Simulation summary

Formula & Space group & Functional & Result \\
\hline
Ca2Pd6Bi & C2/m & r2SCAN & energy above hull 46 meV/atom; cohesive energy 3.97 eV/atom; states at Fermi level 0.48 per eV per atom; unenhanced Sommerfeld coefficient 10.08 mJ/(mol K²); density 8.69 g/cm³; formation energy with spin-orbit coupling -0.504 eV/atom \\
CuGa2 with 3 of 14 Ga atoms replaced by Sn & - & r2SCAN & volume change on forming from the elements -6.91 %; heat of formation -0.0247 eV/atom; energy above competing phases 0.048 eV/atom \\
Ti5Pd5Pt2 & C2/m & r2SCAN & energy above hull 100 meV/atom; cohesive energy 5.27 eV/atom; states at Fermi level 0.76 per eV per atom; unenhanced Sommerfeld coefficient 21.6 mJ/(mol K²); density 10.44 g/cm³; formation energy with spin-orbit coupling -0.654 eV/atom \\
YNb2N4 & Cmcm & r2SCAN & energy above hull 0.0 meV/atom; cohesive energy 6.62 eV/atom; states at Fermi level 0.18 per eV per atom; unenhanced Sommerfeld coefficient 2.87 mJ/(mol K²); density 6.69 g/cm³ \\
HfNbGa2 & Amm2 & r2SCAN & energy above hull 16 meV/atom; cohesive energy 5.13 eV/atom; states at Fermi level 0.49 per eV per atom; unenhanced Sommerfeld coefficient 4.60 mJ/(mol K²); density 9.82 g/cm³; formation energy with spin-orbit coupling -0.509 eV/atom \\
ScAsO3 & C2/c & r2SCAN & vibrational entropy (50 K) 5.5 J/(mol K); vibrational entropy (100 K) 22.5 J/(mol K); vibrational entropy (200 K) 61.5 J/(mol K); vibrational entropy (298 K) 96.0 J/(mol K); vibrational entropy (600 K) 171.0 J/(mol K); vibrational entropy (1000 K) 231.5 J/(mol K) \\
NbVRhPt & Pmmm & r2SCAN & energy above hull 21 meV/atom; cohesive energy 6.13 eV/atom; states at Fermi level 0.64 per eV per atom; unenhanced Sommerfeld coefficient 6.00 mJ/(mol K²); density 12.27 g/cm³; formation energy with spin-orbit coupling -0.576 eV/atom \\
Ni2Se3 & R-3m & PBEsol+DMFT & electronic heat capacity coefficient γ 8.355 mJ/(mol K²) \\